Simulation summary

MgNiO2 [Pmmm, no. 47], -4.5% uniaxial strain along [001] / DD-RSH-CAM / largest local magnetic moment (spin contribution) 1.801 μ_B
MnMoSe3Te [Pm] / hybrid DFT (HSE06) (remark: doubtful) / largest local magnetic moment (spin contribution) 3.495 μ_B
quadruple perovskite BiMn7O12 [Cm, no. 8] / hybrid DFT (HSE06) / largest local magnetic moment (spin contribution) 3.628 μ_B
Cs2PuO2F4 [C2/m, no. 12] / TASK / largest local magnetic moment (spin contribution) 2.522 μ_B
Ce2SeF4 [R-3m, no. 166] / LDA+U / largest local magnetic moment (spin contribution) 0.986 μ_B
Hf2VSe3Te3 [Cm], sheet, 2 layers / HSE06+D3(BJ) / largest local magnetic moment (spin contribution) 1.848 μ_B
TiNbF6 [Fm-3m, no. 225] / DFT (r2SCAN) (remark: doubtful: two programs disagree under PBEsol) / largest local magnetic moment (spin contribution) 1.214 μ_B
TiCrNiAl [F-43m, no. 216] / DFT (r2SCAN) / largest local magnetic moment (spin contribution) 3.585 μ_B